Computed values

With Boltzmann equation in r2SCAN, we obtain for Ti₅GaSb₃ in P6₃/mcm (temperature: 300) an average relative linewidth ⟨Γ/ω⟩ at 300 K from the r2SCAN phonon Boltzmann equation of 0.67 % and a Wigner coherence term as a fraction of the total lattice thermal conductivity at 300 K (r2SCAN, Boltzmann transport) of 4.23 %.
With Boltzmann equation in r2SCAN, we obtain for gadolinium aluminate perovskite in Pnma (temperature: 300) an average relative linewidth ⟨Γ/ω⟩ at 300 K from the r2SCAN phonon Boltzmann equation of 1.77 % and a Wigner coherence term as a fraction of the total lattice thermal conductivity at 300 K (r2SCAN, Boltzmann transport) of 6.41 %.